Calculated properties

DD-RSH-CAM run on huntite CaMg3(CO3)4, O vacancy (V_O), 18f site at (0.01, 0.21, 0.18) (remark: further charges may be stable) finished: (0/2+) level relative to the valence band maximum = 4.74 eV, (0/2+) level's depth below the conduction band minimum = 5.41 eV, (-/0) level relative to the valence band maximum = 8.02 eV, (-/0) level's depth below the conduction band minimum = 2.12 eV, (2-/-) level relative to the valence band maximum = 9.08 eV, (2-/-) level's depth below the conduction band minimum = 1.07 eV
r2SCAN meta-GGA run on NaCdP [P4/nmm, No. 129] finished: enthalpy of formation = -0.41 eV atom⁻¹
r2SCAN meta-GGA run on YbAu2 [I4/mmm, No. 139] finished: perceptual lightness L* = 79, CIELAB a* = -7, b* value = 4, C* = 8
DFT (PBEsol) run on Sc2AlN3 [P-3m1, No. 164] finished: volume = 10.2 Å³/atom
r2SCAN meta-GGA run on PdAu3In [Cmcm, No. 63] finished: compression modulus = 141 GPa
r2SCAN meta-GGA run on AlCrRhO6 [P4_2nm, No. 102] finished: net magnetic moment μ = 0.00 μB/atom
r²SCAN+rVV10 run on Mg3Hg12TiS16 (103) [I-43m, No. 217] (remark: perhaps lowered by a distortion) finished: γ_surf = 0.41 J/m2
r2SCAN meta-GGA run on CaSbF5 [P21/c] finished: one-dimensional r.m.s. amplitude of vibration of calcium atoms at 0 K = 0.054 Å, one-dimensional r.m.s. amplitude of vibration of antimony atoms at 0 K = 0.038 Å, one-dimensional r.m.s. amplitude of vibration of fluorine atoms at 0 K = 0.070 Å
r2SCAN meta-GGA run on W [Pm-3n, No. 223] finished: pressure shift rate of the highest-frequency vibrational mode = 1.7 cm-1/GPa, Grüneisen parameter of the highest-frequency mode = 2.12, minimum mode Grüneisen parameter for frequencies at or above 50 cm-1 = 1.1, bulk modulus (K) = 315 GPa [experimental value: W (Im-3m): bulk modulus = 312 GPa]
r2SCAN meta-GGA run on WPt2Cu [P4/mmm, No. 123] finished: rigidity modulus = 112 GPa, tensile modulus = 291 GPa, ν = 0.31, theoretical density = 18.4 g cm⁻³, bulk modulus (K) = 249 GPa, universal anisotropy index A^U = 0.64
BLYP run on Sr2Se3 [I4_1md, No. 109], P = 3 GPa finished: volume = 28.4 Å³/atom
WC run on GaAl2P3 [Immm, No. 71] finished: density of states within about 0.2 eV of the Fermi energy = 0.429 states/eV per atom
r2SCAN meta-GGA run on Ta4SiC2As [P-6m2] finished: calculated SOC-corrected band gap = 0.00 eV
r2SCAN meta-GGA run on K2SrCd2O4 [C2/m, No. 12], Ba replacing K (Ba_K), site fraction 1/6 finished: unit cell dimension a = 12.59 Å, b = 3.713 Å, c-axis lattice parameter = 9.040 Å, mean dopant-site bond length (CN = 5) = 2.682 Å, change in cell volume per atom = 0.377 %
HSE06 with spin–orbit coupling run on Sr3Y(BO3)3 [R-3, No. 148], electrons as charge carriers finished: Seebeck coefficient (1e+18 cm⁻³ doping, 300 K) = -409 μV K⁻¹, Seebeck coefficient (1e+19 cm⁻³ doping, 300 K) = -218 μV K⁻¹, Seebeck coefficient (1e+20 cm⁻³ doping, 300 K) = -71 μV K⁻¹
HSE06 hybrid DFT run on Mg2Y3Zn [P-3m1, No. 164] finished: calculated band gap = 0.00 eV
r²SCAN+rVV10 run on P3_121 GeO2(10-10)/Cmce LaOS(110) stack finished: smallest cross-interface atomic separation = 2.22 Å
DFT (PBEsol) run on NiCd [Pnma, No. 62] finished: density of states within about 0.2 eV of the Fermi energy = 0.622 states/eV per atom
r²SCAN+rVV10 run on amorphous Al0.58Sc0.22Si0.2O1.6 (remark: a learned potential made the glass) finished: high-frequency relative permittivity (ε_∞) = 2.98, static dielectric constant = 8.71
r2SCAN meta-GGA run on YFe2C2 [Fddd, No. 70] finished: unscreened plasma frequency = 3.10 eV, root-mean-square Fermi velocity = 2.60 ×10⁵ m/s, product of electrical resistivity ρ and carrier mean free path λ = 14.8 ×10⁻¹⁶ Ω m², minimum plasma frequency = 2.46 eV, maximum Drude plasma frequency = 3.95 eV, ρ_0λ along the best axis = 9.61 ×10⁻¹⁶ Ω m²
r²SCAN+rVV10 run on IrCl6F2 [P21/c] finished: enthalpy of formation = -0.69 eV atom⁻¹
optB86b-vdW run on SiTeS [P2_1/c, No. 14] finished: net magnetic moment μ = 0.00 μB/atom
r²SCAN+rVV10 run on CsRb3Na2I6 [C2/m] finished: ⟨V_Bader⟩(Cs) = 38.9 Å³, ⟨V_Bader⟩(Rb) = 30.7 Å³, ⟨V_Bader⟩(Na) = 11.5 Å³, ⟨V_Bader⟩(I) = 62.4 Å³
r²SCAN+rVV10 run on V2S [P4/nmm, No. 129] finished: volume = 14.2 Å³/atom
HSE06+D3(BJ) run on TaSe2 [R-3m, No. 166] finished: enthalpy of formation = -0.89 eV atom⁻¹
r2SCAN meta-GGA run on Sc4BiS2 [Cmcm] finished: number of 3d electrons per scandium atom in filled states = 2.0, centroid of the occupied Sc 3d PDOS (E_F = 0) = -2.35 eV, number of 6s electrons per bismuth atom in filled states = 1.6, centroid of the occupied Bi 6s PDOS (E_F = 0) = -11.61 eV, number of 6p electrons per bismuth atom in filled states = 4.0, centroid of the occupied Bi 6p PDOS (E_F = 0) = -3.12 eV
r2SCAN meta-GGA run on Ca2LaCu4Si4 [Immm] finished: Im ε_inter at ħω = 3 eV = 9.6, Im ε_inter at ħω = 5 eV = 7.5
r2SCAN meta-GGA run on TiNbCuZnGa4 (112) [P4/mmm, No. 123] finished: γ_surf = 1.44 J/m2
r2SCAN meta-GGA run on MnCo4InAl2 [I4/mmm, No. 139] (remark: the magnetic order is undecided) finished: largest atomic magnetic moment = 3.42 μ_B, saturation magnetisation μ_0M_s = 0.00 T, modulus of the electron spin polarization P(E_F) = 0.00 %, energy advantage of parallel spin alignment over the best alternative arrangement = -17 meV per magnetic atom
r²SCAN+rVV10 run on Ba(110)/rock salt-structured TiN(110) stack finished: interfacial work of separation = 2.15 J/m2, min(W_sep, 2γ_metal) = 0.80 J/m2, contact angle = 0 deg, interface spacing = 2.35 Å
r²SCAN shifted to the HSE06 gap run on Lu(IO3)3 [P2_1/c, No. 14] finished: n_∞ = 2.00, optical dielectric constant = 3.98, index of refraction at 589 nm = 2.04, long-wavelength Δn = 0.095, optical anisotropy Δn (589 nm) = 0.104, ν_d = 29
r2SCAN meta-GGA run on La2InSbO7 [Imma] finished: volume = 14.2 Å³/atom